Computed values

1. SrLa2In3 [P4/mmm]: r²SCAN average volume per atom 31.9 Å^3/atom
2. AlGeO3 [P-31m], Cl on O's site, in the growth that favours it most: r2SCAN with HSE06 band edges (remark: further charges may be stable) defect formation energy at the valence band maximum (q = 0) 2.96 eV, defect formation energy at the valence band maximum (q = -1) 6.46 eV
3. trigonal Tl<sub>3</sub>Ag(SeO<sub>4</sub>)<sub>2</sub> [P-3m1]: r²SCAN formation energy relative to the convex hull 13 meV per atom, cohesive energy per atom 3.44 eV per atom, calculated density 6.98 g cm⁻³, energy of formation including the spin-orbit interaction -0.761 eV per atom
4. Ca2HFBr2 [No. 115]: HSE06 ΔE<sub>f</sub> -2.32 eV per atom
5. Ruddlesden-Popper SrLa2Al2O7 [I4/mmm], Zr on La's site, in the growth that favours it most: r2SCAN with HSE06 band edges (remark: further charges may be stable) formation energy (E<sub>F</sub> = E<sub>g</sub>/2) -0.08 eV
6. tetragonal Sr<sub>3</sub>GeO<sub>5</sub> [I4cm]: r²SCAN ∂E<sub>g</sub>/∂p 26.1 meV/GPa, calculated bandgap volume deformation potential α<sub>V</sub> -2.15 eV, calculated derivative of the smallest direct gap with respect to ln V -2.03 eV, bulk modulus under hydrostatic loading 82.1 GPa
7. trigonal ordered Ba<sub>0.5</sub>Ca<sub>0.5</sub>AgAs [P-3m1], ε<sub>biax</sub> = -1% in the (11-20) plane: PBEsol lowest optical phonon frequency at Γ (imaginary shown as negative) 24.48 cm^-1
8. monoclinic BaNiNpO<sub>6</sub> [C2]: r2SCAN+U formation energy relative to the convex hull 165 meV per atom, calculated density 6.26 g cm⁻³
9. monoclinic NaMnF<sub>4</sub>(001) surface [P2<sub>1</sub>/c], F-terminated, with F and NaMn beneath, from the bulk band edges: HSE06 surface ionisation energy 8.24 eV
10. Co3Sn2 [Pnma]: r2SCAN + SOC spin-only saturation magnetization μ₀M_s 0.64 T
11. monoclinic SrCuBe<sub>2</sub>F<sub>8</sub> [C2/m]: HSE06 highest Cu on-site moment magnitude within atom-centered spheres 0.83 Bohr magnetons
12. rhombohedral ordered Cd<sub>0.6</sub>Hg<sub>0.4</sub>S<sub>0.2</sub>Se<sub>0.8</sub> [R3m]: SevenNet-l3i5 (machine-learned potential) (remark: without LO-TO splitting) top zone-centre optical mode 247 cm^-1
13. orthorhombic MgFeAlO<sub>4</sub> [Imma]: r2SCAN + SOC MCA constant 0.14 MJ/m³, magnetocrystalline anisotropy energy 0.062 meV per magnetic atom
14. triclinic Ba<sub>2</sub>PN<sub>3</sub> [P-1], holes: HSE06 + SOC max. power factor/τ (T = 300 K) 14 ×10¹⁰ W/(m K² s), max. power factor/τ (T = 600 K) 22 ×10¹⁰ W/(m K² s), max. power factor/τ (T = 900 K) 23 ×10¹⁰ W/(m K² s)
15. tetragonal ordered BiOBr<sub>0.5</sub>Cl<sub>0.5</sub> [P4mm]: r2SCAN shifted to the HSE06 gap + SOC E<sub>onset</sub> (direct absorption, α = 1/μm) 3.48 eV, calculated onset energy in excess of the band gap E<sub>g</sub> 0.58 eV, E<sub>onset</sub> (direct absorption, α = 10/μm) 3.83 eV, direct absorption coefficient at 589 nm 0.00 per μm, η<sub>max</sub> of an ideal 0.5 μm thick solar cell (direct transitions only) 1.3 %
16. tetragonal LaNi<sub>2</sub>In<sub>2</sub>B [P4/mmm]: PBEsol lowest optical phonon frequency at Γ (imaginary shown as negative) -59.84 cm^-1